Simulation summary

With r²SCAN+rVV10, we obtain for a random alloy of Bi$_{1.917}$Ru$_{0.083}$Te$_{3}$ (R$\bar{3}$m, no. 166) a mean absolute spin magnetic moment within Ru atomic spheres of 0.64 μB.
With r²SCAN, we obtain for a random alloy of Lu$_{1.5}$Bi$_{0.5}$Ru$_{2}$O$_{7}$ (Fd$\bar{3}$m, no. 227) a mean absolute spin magnetic moment within Ru atomic spheres of 1.12 μB.